Computed values

We ran r2SCAN+rVV10 on amorphous Ta58Ge31Al11 oxide (remark: a learned potential made the glass) and found that its k_min(300 K) in the Cahill-Pohl model is 0.80 W/m·K, its high-temperature amorphous limit of thermal conductivity (Cahill–Pohl) is 0.87 W/m·K, its longitudinal acoustic velocity is 4.19 km/s and its transverse sound velocity vt is 2.37 km/s.

We ran r2SCAN+rVV10 on amorphous Ge39Te61 (remark: a learned potential made the glass; its conductivities tend to be high) and found that its k_min(300 K) in the Cahill-Pohl model is 0.28 W/m·K, its high-temperature amorphous limit of thermal conductivity (Cahill–Pohl) is 0.29 W/m·K, its longitudinal acoustic velocity is 2.47 km/s and its transverse sound velocity vt is 1.37 km/s.

We ran r2SCAN+rVV10 on melt-quenched amorphous Ge23Sb18Te18Se41 (remark: a learned potential made the glass; its conductivities tend to be high) and found that its k_min(300 K) in the Cahill-Pohl model is 0.28 W/m·K, its high-temperature amorphous limit of thermal conductivity (Cahill–Pohl) is 0.28 W/m·K, its longitudinal acoustic velocity is 2.36 km/s and its transverse sound velocity vt is 1.29 km/s.

When melt-quenched amorphous (ZnO)0.6(GeO2)0.2(WO3)0.2 is calculated with r2SCAN+rVV10 (remark: a learned potential made the glass), the k_min(300 K) in the Cahill-Pohl model is 0.77 W/m·K, the high-temperature amorphous limit of thermal conductivity (Cahill–Pohl) is 0.83 W/m·K, the longitudinal acoustic velocity is 4.02 km/s and the transverse sound velocity vt is 2.12 km/s.

We ran r2SCAN+rVV10 on melt-quenched amorphous (TiO2)0.773(Nb2O5)0.147(La2O3)0.08 (remark: a learned potential made the glass) and found that its k_min(300 K) in the Cahill-Pohl model is 1.0 W/m·K, its high-temperature amorphous limit of thermal conductivity (Cahill–Pohl) is 1.2 W/m·K, its longitudinal acoustic velocity is 5.70 km/s and its transverse sound velocity vt is 3.02 km/s.

We ran r2SCAN+rVV10 on melt-quenched amorphous (SiO2)0.639(TiO2)0.314(Nb2O5)0.047 (remark: a learned potential made the glass) and found that its k_min(300 K) in the Cahill-Pohl model is 0.93 W/m·K, its high-temperature amorphous limit of thermal conductivity (Cahill–Pohl) is 1.0 W/m·K, its longitudinal acoustic velocity is 5.13 km/s and its transverse sound velocity vt is 3.01 km/s.

We ran r2SCAN+rVV10 on amorphous Sb25Ge10Se55S10 (remark: a learned potential made the glass; its conductivities tend to be high) and found that its k_min(300 K) in the Cahill-Pohl model is 0.27 W/m·K, its high-temperature amorphous limit of thermal conductivity (Cahill–Pohl) is 0.27 W/m·K, its longitudinal acoustic velocity is 2.28 km/s and its transverse sound velocity vt is 1.24 km/s.

We ran r2SCAN+rVV10 on melt-quenched amorphous (Al2O3)0.29(SiO2)0.361(SrO)0.348 (remark: a learned potential made the glass) and found that its k_min(300 K) in the Cahill-Pohl model is 0.99 W/m·K, its high-temperature amorphous limit of thermal conductivity (Cahill–Pohl) is 1.1 W/m·K, its longitudinal acoustic velocity is 5.62 km/s and its transverse sound velocity vt is 3.05 km/s.

When melt-quenched amorphous H50Si30N20 (1.970 g/cc) is calculated with r2SCAN+rVV10 (remark: a learned potential made the glass), the k_min(300 K) in the Cahill-Pohl model is 1.3 W/m·K, the high-temperature amorphous limit of thermal conductivity (Cahill–Pohl) is 1.6 W/m·K, the longitudinal acoustic velocity is 6.28 km/s and the transverse sound velocity vt is 3.38 km/s.

When amorphous Hf18Ti7Te75 oxide is calculated with r2SCAN+rVV10 (remark: a learned potential made the glass), the k_min(300 K) in the Cahill-Pohl model is 0.63 W/m·K, the high-temperature amorphous limit of thermal conductivity (Cahill–Pohl) is 0.66 W/m·K, the longitudinal acoustic velocity is 3.38 km/s and the transverse sound velocity vt is 1.97 km/s.

We ran r2SCAN+rVV10 on amorphous Si55B23Al22 oxide (remark: a learned potential made the glass; the cells have voids) and found that its k_min(300 K) in the Cahill-Pohl model is 1.0 W/m·K, its high-temperature amorphous limit of thermal conductivity (Cahill–Pohl) is 1.1 W/m·K, its longitudinal acoustic velocity is 5.60 km/s and its transverse sound velocity vt is 3.26 km/s.

When amorphous La32Lu30Al20Hf18 oxide is calculated with r2SCAN+rVV10 (remark: a learned potential made the glass), the k_min(300 K) in the Cahill-Pohl model is 0.84 W/m·K, the high-temperature amorphous limit of thermal conductivity (Cahill–Pohl) is 0.93 W/m·K, the longitudinal acoustic velocity is 4.76 km/s and the transverse sound velocity vt is 2.45 km/s.

We ran r2SCAN+rVV10 on melt-quenched amorphous Sb19S81 (remark: a learned potential made the glass; its conductivities tend to be high) and found that its k_min(300 K) in the Cahill-Pohl model is 0.30 W/m·K, its high-temperature amorphous limit of thermal conductivity (Cahill–Pohl) is 0.31 W/m·K, its longitudinal acoustic velocity is 2.43 km/s and its transverse sound velocity vt is 1.30 km/s.

When melt-quenched amorphous (SiO2)0.84(BaO)0.16 is calculated with r2SCAN+rVV10 (remark: a learned potential made the glass), the k_min(300 K) in the Cahill-Pohl model is 0.86 W/m·K, the high-temperature amorphous limit of thermal conductivity (Cahill–Pohl) is 0.94 W/m·K, the longitudinal acoustic velocity is 4.77 km/s and the transverse sound velocity vt is 2.79 km/s.

When melt-quenched amorphous (Al2O3)0.667(MgO)0.233(ZrO2)0.1 is calculated with r2SCAN+rVV10 (remark: a learned potential made the glass), the k_min(300 K) in the Cahill-Pohl model is 1.4 W/m·K, the high-temperature amorphous limit of thermal conductivity (Cahill–Pohl) is 1.8 W/m·K, the longitudinal acoustic velocity is 7.52 km/s and the transverse sound velocity vt is 4.10 km/s.

We ran r2SCAN+rVV10 on melt-quenched amorphous (HfO2)0.581(Al2O3)0.163(SiO2)0.256 (remark: a learned potential made the glass) and found that its k_min(300 K) in the Cahill-Pohl model is 0.95 W/m·K, its high-temperature amorphous limit of thermal conductivity (Cahill–Pohl) is 1.1 W/m·K, its longitudinal acoustic velocity is 4.78 km/s and its transverse sound velocity vt is 2.65 km/s.

We ran r2SCAN+rVV10 on melt-quenched amorphous Si65C6N7H22 (at.%, 2.010 g/cc) (remark: a learned potential made the glass; the alloy has partly unmixed) and found that its k_min(300 K) in the Cahill-Pohl model is 1.1 W/m·K, its high-temperature amorphous limit of thermal conductivity (Cahill–Pohl) is 1.3 W/m·K, its longitudinal acoustic velocity is 6.83 km/s and its transverse sound velocity vt is 4.07 km/s.

We ran r2SCAN+rVV10 on melt-quenched amorphous (ZnO)0.636(In2O3)0.136(SiO2)0.227 (remark: a learned potential made the glass) and found that its k_min(300 K) in the Cahill-Pohl model is 0.93 W/m·K, its high-temperature amorphous limit of thermal conductivity (Cahill–Pohl) is 1.0 W/m·K, its longitudinal acoustic velocity is 5.10 km/s and its transverse sound velocity vt is 2.48 km/s.

When melt-quenched amorphous Si24C31N28H17 (at.%, 2.138 g/cc) is calculated with r2SCAN+rVV10 (remark: a learned potential made the glass), the k_min(300 K) in the Cahill-Pohl model is 1.5 W/m·K, the high-temperature amorphous limit of thermal conductivity (Cahill–Pohl) is 2.0 W/m·K, the longitudinal acoustic velocity is 8.42 km/s and the transverse sound velocity vt is 4.97 km/s.

When melt-quenched amorphous (ZnO)0.69(Ga2O3)0.19(SiO2)0.119 is calculated with r2SCAN+rVV10 (remark: a learned potential made the glass), the k_min(300 K) in the Cahill-Pohl model is 0.97 W/m·K, the high-temperature amorphous limit of thermal conductivity (Cahill–Pohl) is 1.1 W/m·K, the longitudinal acoustic velocity is 5.19 km/s and the transverse sound velocity vt is 2.65 km/s.

We ran r2SCAN+rVV10 on melt-quenched amorphous (Ga2O3)0.342(GeO2)0.389(WO3)0.268 (remark: a learned potential made the glass; the cells have voids) and found that its k_min(300 K) in the Cahill-Pohl model is 0.72 W/m·K, its high-temperature amorphous limit of thermal conductivity (Cahill–Pohl) is 0.77 W/m·K, its longitudinal acoustic velocity is 3.92 km/s and its transverse sound velocity vt is 2.17 km/s.

We ran r2SCAN+rVV10 on amorphous Zn58Ge22In14Sn6 oxide (remark: a learned potential made the glass) and found that its k_min(300 K) in the Cahill-Pohl model is 0.92 W/m·K, its high-temperature amorphous limit of thermal conductivity (Cahill–Pohl) is 1.0 W/m·K, its longitudinal acoustic velocity is 4.99 km/s and its transverse sound velocity vt is 2.50 km/s.

We ran r2SCAN+rVV10 on melt-quenched amorphous In17As26Se57 (remark: a learned potential made the glass; its conductivities tend to be high) and found that its k_min(300 K) in the Cahill-Pohl model is 0.30 W/m·K, its high-temperature amorphous limit of thermal conductivity (Cahill–Pohl) is 0.31 W/m·K, its longitudinal acoustic velocity is 2.49 km/s and its transverse sound velocity vt is 1.33 km/s.

When amorphous Sn64Mg29Ga7 oxide is calculated with r2SCAN+rVV10 (remark: a learned potential made the glass), the k_min(300 K) in the Cahill-Pohl model is 1.0 W/m·K, the high-temperature amorphous limit of thermal conductivity (Cahill–Pohl) is 1.2 W/m·K, the longitudinal acoustic velocity is 5.56 km/s and the transverse sound velocity vt is 2.94 km/s.

When melt-quenched amorphous (HfO2)0.503(Ta2O5)0.227(GeO2)0.27 is calculated with r2SCAN+rVV10 (remark: a learned potential made the glass), the k_min(300 K) in the Cahill-Pohl model is 0.81 W/m·K, the high-temperature amorphous limit of thermal conductivity (Cahill–Pohl) is 0.88 W/m·K, the longitudinal acoustic velocity is 4.27 km/s and the transverse sound velocity vt is 2.30 km/s.

We ran r2SCAN+rVV10 on melt-quenched amorphous Ge20Si50Se30 (at.%) (remark: a learned potential made the glass; its conductivities tend to be high) and found that its k_min(300 K) in the Cahill-Pohl model is 0.61 W/m·K, its high-temperature amorphous limit of thermal conductivity (Cahill–Pohl) is 0.65 W/m·K, its longitudinal acoustic velocity is 4.51 km/s and its transverse sound velocity vt is 2.61 km/s.

When melt-quenched amorphous Ge34Te45Se21 is calculated with r2SCAN+rVV10 (remark: a learned potential made the glass; its conductivities tend to be high), the k_min(300 K) in the Cahill-Pohl model is 0.27 W/m·K, the high-temperature amorphous limit of thermal conductivity (Cahill–Pohl) is 0.27 W/m·K, the longitudinal acoustic velocity is 2.34 km/s and the transverse sound velocity vt is 1.27 km/s.

When amorphous Ge25Sb18S57 is calculated with r2SCAN+rVV10 (remark: a learned potential made the glass; its conductivities tend to be high), the k_min(300 K) in the Cahill-Pohl model is 0.36 W/m·K, the high-temperature amorphous limit of thermal conductivity (Cahill–Pohl) is 0.37 W/m·K, the longitudinal acoustic velocity is 2.82 km/s and the transverse sound velocity vt is 1.58 km/s.

We ran r2SCAN+rVV10 on melt-quenched amorphous (In2O3)0.389(ZnO)0.611 (remark: a learned potential made the glass) and found that its k_min(300 K) in the Cahill-Pohl model is 0.89 W/m·K, its high-temperature amorphous limit of thermal conductivity (Cahill–Pohl) is 0.99 W/m·K, its longitudinal acoustic velocity is 4.98 km/s and its transverse sound velocity vt is 2.43 km/s.

We ran r2SCAN+rVV10 on melt-quenched amorphous (ZnO)0.67(SnO2)0.33 (remark: a learned potential made the glass) and found that its k_min(300 K) in the Cahill-Pohl model is 0.98 W/m·K, its high-temperature amorphous limit of thermal conductivity (Cahill–Pohl) is 1.1 W/m·K, its longitudinal acoustic velocity is 5.27 km/s and its transverse sound velocity vt is 2.67 km/s.

When melt-quenched amorphous (TiO2)0.925(Ta2O5)0.075 is calculated with r2SCAN+rVV10 (remark: a learned potential made the glass), the k_min(300 K) in the Cahill-Pohl model is 1.1 W/m·K, the high-temperature amorphous limit of thermal conductivity (Cahill–Pohl) is 1.4 W/m·K, the longitudinal acoustic velocity is 6.07 km/s and the transverse sound velocity vt is 3.22 km/s.

We ran r2SCAN+rVV10 on melt-quenched amorphous 40P2O5-20Al2O3-35Na2O-5K2O (mol%) (remark: a learned potential made the glass) and found that its k_min(300 K) in the Cahill-Pohl model is 0.93 W/m·K, its high-temperature amorphous limit of thermal conductivity (Cahill–Pohl) is 1.0 W/m·K, its longitudinal acoustic velocity is 4.97 km/s and its transverse sound velocity vt is 2.72 km/s.